First-principles data

[r2SCAN+D3(BJ)] In4Se3S in Cm, 2D sheet, 1L: energy of cleavage = 0.3 J m-2
[PBE+D3(BJ)] ZnMgCl4 in P2/m, 2D sheet, 1L: energy of cleavage = 0.2 J m-2
[rVV10] CdCl2-type cobalt chloride, 2D sheet, 2L: energy of cleavage = 0.3 J m-2
[PBE+D3(BJ)] NbSSe in P-3m1, 2D sheet, 3L: energy of cleavage = 0.6 J m-2
[PBE+D3(BJ)] WMoSe4 in Pmmn, sheet, 4 layers: energy of cleavage = 0.6 J m-2
[PBE+D3(BJ)] silicon ditelluride in P-3m1, 2D sheet, 1L: energy of cleavage = 0.4 J m-2
[PBE+D3] GaInSe2 in P3m1, 2D sheet, 1L: energy of cleavage = 0.3 J m-2
[r2SCAN+rVV10] FeS in P4/nmm, sheet, 2 layers (remark: doubtful): energy of cleavage = 0.4 J m-2
[r2SCAN+D3(BJ)] GeAsSe in Pnna, 2D sheet, 1L: energy of cleavage = 0.3 J m-2
[LDA] beta-gallium selenide in P63/mmc, 2D sheet, 2L: energy of cleavage = 0.1 J m-2
[PBE+D3(BJ)] VSnSe4 in P2/m, sheet, 1 layer: energy of cleavage = 0.5 J m-2
[PET-OMat-S+D3(BJ) (machine-learned potential)] PtSnTiSe6 in Cm, 2D sheet, 3L: energy of cleavage = 0.5 J m-2
[PET-OMat-S+D3(BJ) (machine-learned potential)] Sb2SeTe2 in R3m, 2D sheet, 1L: energy of cleavage = 0.4 J m-2
[optB88-vdW] SbGaSe2Te in R3m, 2D sheet, 2L (remark: doubtful: it includes the strain energy of another functional's geometry): energy of cleavage = 0.4 J m-2
[optB88-vdW] ReWS4 in Cm, 2D sheet, 2L: energy of cleavage = 0.5 J m-2
[PBE+D3(BJ)] InSbTe3 in R3m, 2D sheet, 2L: energy of cleavage = 0.5 J m-2
[PBE+D3(BJ)] Bi2Sb2STeSe4 in Pm, sheet, 2 layers: energy of cleavage = 0.4 J m-2
[PET-MAD-S 1.6+D3(BJ) (machine-learned potential)] tetradymite-type Bi2Se2Te, 2D sheet, 3L: energy of cleavage = 0.3 J m-2
[PBE+D3(BJ)] TiZrN2I2 in Pmm2, 2D sheet, 1L: energy of cleavage = 0.3 J m-2
[PET-OMat-S+D3(BJ) (machine-learned potential)] ZrHfSe4 in C2/m, 2D sheet, 3L: energy of cleavage = 0.5 J m-2
[PBE+D3(BJ)] SbScSe2Te in R3m, 2D sheet, 2L: energy of cleavage = 0.6 J m-2
[PBE+D3(BJ)] TiSSe in R3m, sheet, 5 layers: energy of cleavage = 0.5 J m-2
[LDA] MoSeTe in R3m, 2D sheet, 1L: energy of cleavage = 0.3 J m-2
[PBE+D3(BJ)] Hf2P3I3 in Pm, sheet, 1 layer: energy of cleavage = 0.6 J m-2
[PBE+D3(BJ)] MoWO4 in Cm, 2D sheet, 2L: energy of cleavage = 0.5 J m-2
[SevenNet-l3i5+D3(BJ) (machine-learned potential)] CdI2-type tin diselenide, 2D sheet, 2L: energy of cleavage = 0.3 J m-2
[PBE+D3(BJ)] TaV2AsS6 in Cm, 2D sheet, 2L: energy of cleavage = 0.6 J m-2
[PBE+D3(BJ)] Cd2In2O5 in P-3m1, sheet, 1 layer: energy of cleavage = 0.4 J m-2
[LDA] GeSb2Te4 in R3m, sheet, 2 layers: energy of cleavage = 0.4 J m-2
[PBE+D3(BJ)] NbSnS4 in C2/m, sheet, 1 layer: energy of cleavage = 0.4 J m-2
[CHGNet 0.3.0+D3(BJ) (machine-learned potential)] Bi2MnSe2Te2 in R-3m, 2D sheet, 1L: energy of cleavage = 0.3 J m-2
[rVV10] bulk Janus 3R-MoSSe, 2D sheet, 2L: energy of cleavage = 0.5 J m-2